Crystal, Symmetry, Case, Functional, Remark, Result, measured
intermetallic LaPt5, P6/mmm, -, HSE06, -, calculated band gap 0.00 eV, "band gap 0 eV (CaCu5 type, a metal, no gap)"
MgHg2S3, Cc, -1.2% uniaxial strain along [010], HSE06, -, "calculated smallest direct gap 1.658 eV; energy relative to the unstrained cell 0.613 meV/atom; uniaxial stress, positive in tension -0.645 GPa", -
enargite Cu3AsS4, -, "fluorine-for-sulfur substitution, 2a site (0, 0.83, 0.86), most favorable growth conditions for the defect", r2SCAN with HSE06 band edges, further charges may be stable, formation energy with Fermi level in mid gap 0.80 eV, -
KAg2BiF8 (potassium silver bismuth fluoride), P-1, -, r2SCAN, -, nearest neighbours (Ag–F) 2.03 Å; nearest neighbours (Bi–F) 2.29 Å; nearest neighbours (K–F) 2.59 Å, -
amorphous 40In2O3-26.7Ga2O3-33.3SnO2 (mol%), -, -, r2SCAN+rVV10, a learned potential made the glass; this method failed its lab check; its conductivities tend to be low, Allen-Feldman thermal conductivity at 300 K 0.795 W/(m K); thermal diffusivity at 300 K 0.315 mm²/s, -
C6H9N5O4, P-1, -, r2SCAN+rVV10, -, energy above hull 95 meV/atom; cohesive energy 4.78 eV/atom; density 1.68 g/cm³, -
NaTlS3 (sodium thallium sulfide), Cm, -, r2SCAN+rVV10 shifted to the HSE06 gap, -, refractive index at long wavelengths 2.49; electronic permittivity 6.22; refractive index at 589 nm 3.01; birefringence at long wavelengths 0.394; birefringence at 589 nm 0.558; onset of direct absorption at 1 per μm 2.13 eV, -
HfSbTe, Immm, -, r2SCAN+rVV10, -, mean Bader charge (Hf) 1.61 e; mean Bader charge (Sb) -0.74 e; mean Bader charge (Te) -0.87 e, -
CsMo2O4F5, C2/c, -, HSE06+D3, -, formation energy -2.35 eV/atom, -
C11H12F3NO2, P2_1, -, r2SCAN+rVV10 shifted to the HSE06 gap, -, refractive index at 589 nm (at 27° from a) 1.59; refractive index at 589 nm (along b) 1.71; refractive index at 589 nm (at 36° from c) 1.72, -
P-3m1 ZrTe2(0001) on P212121 BaGeO3(001), -, -, r2SCAN+rVV10, -, shortest distance across 3.08 Å; interface dipole 0.478 eV, -
C30H28CuN8O6S2, P-1, "(010) surface plane, terminated by 2 H over 2 C, from the bulk band edges", HSE06, -, surface ionization energy 6.50 eV, -
film of W(100) (Pm-3n) on Fe2O3(10-11) (R-3c), -, -, r2SCAN+rVV10, -, shortest distance across 1.92 Å; interface dipole -0.04 eV, -
MgAgAs-type TmAuSn, -, -, r2SCAN, -, bulk over shear modulus 1.90; longitudinal sound speed 3.81 km/s; transverse sound speed 2.12 km/s; mean sound speed 2.36 km/s; Debye temperature 243 K; minimum lattice thermal conductivity 0.54 W/(m K), -
Y4ZrN5 (yttrium zirconium nitride), I4/m, -, r2SCAN, -, elastic constant (C11) 377 GPa; elastic constant (C12) 93.6 GPa; elastic constant (C13) 91.3 GPa; elastic constant (C33) 374 GPa; elastic constant (C44) 135 GPa; elastic constant (C66) 140 GPa, -
ScNb5, Cmmm, -, r2SCAN, -, nearest neighbours (Nb–Nb) 2.79 Å; nearest neighbours (Sc–Nb) 2.94 Å, -
Cd4ZnS3Se2, Imm2, -, r2SCAN, -, lowest optical phonon at the zone centre (negative if imaginary) 36.38 cm⁻¹; mean lattice thermal conductivity at 300 K 4.808 W/(m K); mean lattice thermal conductivity at 300 K with a single isotope of each element 4.887 W/(m K), -
Y4MgTe5 (yttrium magnesium telluride), I4/m, -, r2SCAN+rVV10, -, field gradient Vzz (Y) 0.75 ×10²¹ V/m²; field gradient's asymmetry (Y) 0.56; field gradient Vzz (Mg) 0.33 ×10²¹ V/m²; field gradient's asymmetry (Mg) 0.00; quadrupole coupling size (Mg) 1.58 MHz; highest NQR line (Mg) 0.475 MHz, -
BaAg4Te3, Cmcm, -, r2SCAN+rVV10, -, magnetic moment 0.00 μB/atom, -
K2Pb(OH)6, R-3, interstitial H, r2SCAN with HSE06 band edges, -, unpaired electrons (charge +1) 0.00; unpaired electrons (charge 0) 1; unpaired electrons (charge -1) 0.00, -
BaV6O11 (barium vanadium oxide), P6_3/mmc, "(0001) surface plane, terminated by V over O", r2SCAN, -, work function 4.03 eV, -
La3Ru2Cu2Ge4, Immm, -, r2SCAN, -, quadrupole coupling size (Cu) 33.0 MHz; highest NQR line (Cu) 16.8 MHz, -
P2TeO6F2, P-3, -, r2SCAN+rVV10, has imaginary modes; without LO-TO splitting, highest zone-center phonon 1066 cm-1, -
Ca2Co4Ge3P, P4mm, -, r2SCAN, -, elastic constant (C11) 216 GPa; elastic constant (C12) 47.8 GPa; elastic constant (C13) 63.9 GPa; elastic constant (C33) 143 GPa; elastic constant (C44) 75.8 GPa; elastic constant (C66) 76.8 GPa, -
Pb4Zr3TiO12 (lead zirconium titanium oxide), I4mm, "O 1s core level, reference: IrO2, in space group 136", r2SCAN, -, binding energy from the valence band top 527.93 eV; binding energy shift -2.07 eV; initial state part of the shift -3.11 eV; screening part of the shift 1.03 eV, -
half-Heusler NbRuSb, -, "-3.6% (001) biaxial strain, out-of-plane dimension fixed", HSE06, -, calculated band gap 0.87 eV, -
Na4B2O5, C2/c, holes, r2SCAN with spin–orbit coupling, "The holes are so heavy that they may hop rather than move in bands, which the calculation assumes", Seebeck coefficient at 900 K (doping 1e+18 per cm³) 878 μV/K; Seebeck coefficient at 900 K (doping 1e+19 per cm³) 679 μV/K; Seebeck coefficient at 900 K (doping 1e+20 per cm³) 480 μV/K; Seebeck coefficient at 900 K (doping 1e+21 per cm³) 280 μV/K, -
InAsS4, I-4, -, HSE06, -, electronic permittivity 5.20; refractive index 2.28; birefringence 0.054; reflectance below the gap 0.152; electronic polarisability 21.1 Å³ per formula unit, -
MgCrF5, P212121, -, HSE06, -, sizes of the largest moments within atomic spheres (Cr) 2.38 μB, -
Tl2HgSnTe4 (thallium mercury tin telluride), I-42m, temperature: 300, r2SCAN+rVV10, -, lattice thermal conductivity along c at 300 K by the Boltzmann equation in r2SCAN 0.43 W/(m K), -
TlDyCdCl6 (thallium dysprosium cadmium chloride), P-31c, -, r2SCAN+rVV10, -, "electrons per atom (filled shells, Tl 6s) 2.0; band centre from the valence band top (filled shells, Tl 6s) -2.61 eV; electrons per atom (filled shells, Tl 6p) 0.7; electrons per atom (filled shells, Dy 5d) 1.6; electrons per atom (filled shells, Cd 4d) 10; band centre from the valence band top (filled shells, Cd 4d) -6.97 eV", -
Cs2HfGe3O9, P6_3/m, calculated at 300 K, r2SCAN, -, median free path (heat carriers) 16 nm; median speed (heat carriers) 2.2 km/s; median lifetime (heat carriers) 7.1 ps, -